formula & symmetry & functional & result \\
\hline
Mg5Pt6Tl & P4/mmm & DFT-r2SCAN & cell volume V (12 atoms) 192.6 Å³; volume per atom 16.05 Å³ \\
Ti₃NbMn₄ & Fmmm & PET-OMat-S (machine-learned potential) & unit cell volume 868.4 Å³; number of atoms in the cell 64; volume per atom 13.57 Å³ \\
CaNbB₄ & P6/mmm & r²SCAN+SOC & volume of the conventional unit cell 62.69 Å³; number of formula units Z 1; volume per atom 10.45 Å³ \\
Mg₂Zn₃Al & R3̄m & DFT-PBEsol & cell volume V (hexagonal axes, Z = 3) 298.4 Å³ \\
HfH₃ & P6₃/mmc & DFT-r2SCAN & volume of the unit cell 57.84 Å³; number of atoms in the cell 8; volume per atom 7.230 Å³ \\
PdGa & P2₁3 & PBE+D3 & unit cell volume 117.2 Å³; number of atoms in the cell 8 \\
Ge3N4 & R3c & DFT-r2SCAN & unit cell volume (hexagonal axes, Z = 18) 1566 Å³ \\
Li₂InBS₄ & Pc & DFT-HSE06 & conventional cell volume (Z = 2) 300.5 Å³; volume per atom 18.78 Å³ \\